Calculated properties

RuCo3Ni3 in R3m by SevenNet-0 (machine-learned potential) => volume of the unit cell (hexagonal axes) 239.6 Å³, number of atoms in the cell 21
LuTiAl6 in P-6m2 by PET-OMat-S (machine-learned potential) => unit cell volume (Z = 1) 137.7 Å³, volume per atom 17.22 Å³
MgGdEuP2 in Cmc2_1 by PBE+U => unit cell volume 484.8 Å³, number of formula units Z 4
B3 AlP by LAK => cell volume 166.1 Å³, number of atoms in the cell 8
TlUWO6 in Imma by r2SCAN+U => unit cell volume 625.3 Å³, number of atoms in the cell 36, volume per atom 17.37 Å³
Sn4SSe3 in C2/m by DFT-r2SCAN => volume of the unit cell (16 atoms) 424.9 Å³
In3GaSn in P21/m by DFT-r2SCAN => unit cell volume (Z = 2) 253.9 Å³, volume per atom 25.39 Å³
Mn5S6 in P-31c by PET-OMat-S (machine-learned potential) (remark: not the ground state) => cell volume (22 atoms) 343.7 Å³
Rb2ZnO2 in Ibam by SevenNet-0 (machine-learned potential) => unit cell volume (20 atoms) 395.8 Å³, volume per atom 19.79 Å³
SiGeS4 in P2_1 by rVV10 => unit cell volume 286.6 Å³, number of formula units Z 2, volume per atom 23.88 Å³
Li3Ca3CdPb in R-3m by MACE-MPA-0 (machine-learned potential) => cell volume (hexagonal axes) 672.5 Å³, number of atoms in the cell 24, volume per atom 28.02 Å³
Ga2PHSe in P-3m1 by rev-vdW-DF2 => unit cell volume (Z = 2) 209.3 Å³, volume per atom 20.93 Å³
Ag4Ga4SeSTe6 in Pm by PET-MAD-S 1.6 (machine-learned potential) => volume of the conventional unit cell 386.5 Å³, number of formula units Z 1, volume per atom 24.16 Å³
Sn2O3 in P2_1/c by r2SCAN+rVV10 => unit-cell volume 298.6 Å³, number of atoms in the cell 20
Fe2NiPd in Cmmm by BLYP => conventional cell volume 106.5 Å³, number of atoms in the cell 8
LiCO2 in P2_1/c by DFT-PBEsol => unit cell volume 149.2 Å³, number of formula units Z 4
TaNi3 in Pmmn by DFT-r2SCAN => unit cell volume (Z = 2) 96.14 Å³
trigonal Y2O2S by AM05 => unit-cell volume (5 atoms) 80.50 Å³
Cs2Tl3IBr4 in Cm by DFT-PBEsol => conventional cell volume 824.3 Å³, number of formula units Z 2
LiCo2O4 in P2/m by r2SCAN+U => unit cell volume (7 atoms) 64.96 Å³
LiAsF6 in Fm-3m by r2SCAN+rVV10 => conventional cell volume 413.4 Å³, number of atoms in the cell 32
Mg2Cd2ZnSe5 in Imm2 by DFT-PBEsol => unit cell volume 523.2 Å³, number of atoms in the cell 20
Pt3Pd5 in R-3m by PET-OMAD-S (machine-learned potential) => unit cell volume (hexagonal axes, Z = 3) 351.8 Å³
Zr3C2 in P-3m1 by r2SCAN+SOC => volume of the unit cell 78.67 Å³, number of atoms in the cell 5
ZrPdGe in P63mc by PET-MAD-S 1.6 (machine-learned potential) => unit-cell volume (6 atoms) 105.9 Å³
UHfC2 in I4_1/amd by DFT-r2SCAN => cell volume V 224.5 Å³, number of atoms in the cell 16, volume per atom 14.03 Å³
LaTaO2Te2 in R-3m by SevenNet-l3i5 (machine-learned potential) => unit cell volume (hexagonal axes, Z = 3) 374.3 Å³
Ga2O3 in Cmc2_1 by DFT-r2SCAN => unit cell volume 286.4 Å³, number of atoms in the cell 20, volume per atom 14.32 Å³
ZnCd2HgS4 in P-42m by DFT-r2SCAN => volume of the unit cell 191.5 Å³, number of formula units Z 1, volume per atom 23.94 Å³
c-In2O3 by revPBE => unit cell volume (Z = 16) 1132 Å³
TiCu2 in Cmcm by DFT-r2SCAN => unit cell volume (Z = 4) 157.4 Å³
In5N2AsSb2 in Cm by DFT-HSE06 => unit cell volume (20 atoms) 487.4 Å³